Calculated properties

Formula	Symmetry	Theory	Result
Zn2TeS	P-4m2	LDA	unit-cell volume (4 atoms) 89.49 Å³
NaAgCl2	P4/mmm	PBE	unit-cell volume (Z = 1) 89.59 Å³
Ba2NbAs3	Pnma	r²SCAN+rVV10	unit-cell volume 747.8 Å³; number of atoms in the cell 24
YBO3	P2_12_12_1	r²SCAN	unit-cell volume (20 atoms) 235.0 Å³; volume per atom 11.75 Å³
BaCo(CO3)2	R-3m	r²SCAN	unit-cell volume (hexagonal axes, 30 atoms) 366.6 Å³
InAlBP3	Cm	r²SCAN	unit-cell volume 223.4 Å³; number of atoms in the cell 12
WSe3	Pbcm	PET-OMAD-S (machine-learned potential)	unit-cell volume 616.5 Å³; number of formula units Z 4; volume per atom 38.53 Å³
Ba6H8S	R-3	r²SCAN	unit-cell volume (hexagonal axes) 1080 Å³; number of atoms in the cell 45
rock-salt NaBr	-	PW91	unit-cell volume 219.2 Å³; number of formula units Z 4
MgZn3S2Se2	Amm2	LDA	unit-cell volume (16 atoms) 335.4 Å³
Tl11CuPa4F32	Cm	PBE0	unit-cell volume (96 atoms) 1911 Å³
Ge5Te6	P-31c	r²SCAN	unit-cell volume (Z = 2) 689.0 Å³
Fe5GaAl2	P4/mmm	PET-OMat-S (machine-learned potential)	unit-cell volume 188.4 Å³; number of atoms in the cell 16
H2IBrO2	P-1	PBE+D3	unit-cell volume 234.8 Å³; number of formula units Z 2
defect chalcopyrite CdAl2S4	I-4	r²SCAN+D4	unit-cell volume (14 atoms) 313.2 Å³
In3Se2SF3	R32	r²SCAN	unit-cell volume (hexagonal axes) 498.5 Å³; number of atoms in the cell 27; volume per atom 18.46 Å³